* tetragonal intermetallic WMnRh2 (I4/mmm, tetragonal): DFT-r2SCAN energy above the convex hull 70 meV/atom, cohesive energy 5.76 eV atom⁻¹, DOS(EF) 0.51 per eV per atom, γ_bare 4.80 mJ/(mol K²), theoretical density 13.09 g cm⁻³, DFT+SOC formation energy -0.234 eV atom⁻¹